| Crystal | Space group | Method | Result |
|---|---|---|---|
| ordered AlP0.75As0.25 | No. 25 | r²SCAN | cell volume (8 atoms) 168.9 Å³ |
| Ni4Rh5 | No. 139 | GGA-PBEsol | cell volume 220.7 Å³; number of formula units Z 2 |